Calculated properties

AgHCl3 (Pnma) by DFT-r2SCAN → cell volume (Z = 4) 442.0 Å³
CaAg2SnS4 (I222) by DFT-r2SCAN → cell volume (Z = 2) 379.4 Å³
Cs2TiTeSe2 (Cmcm) by r²SCAN+rVV10 → unit cell volume 863.5 Å³, number of formula units Z 4
La2O2Se (Pnma) by DFT-PBE → unit cell volume 409.8 Å³, number of formula units Z 4
InAl3As2P2 (C2) by DFT-PBEsol → cell volume V (16 atoms) 363.6 Å³
BaNb2O6 (P4/mmm) by DFT-PBEsol → conventional cell volume (Z = 1) 126.1 Å³, volume per atom 14.01 Å³
SrCaSi (Pnma) by r²SCAN+rVV10 → volume of the unit cell 359.3 Å³, number of atoms in the cell 12
Ba2Zn2As2O (P-4m2) by DFT-r2SCAN → volume of the conventional unit cell 165.1 Å³, number of atoms in the cell 7, volume per atom 23.59 Å³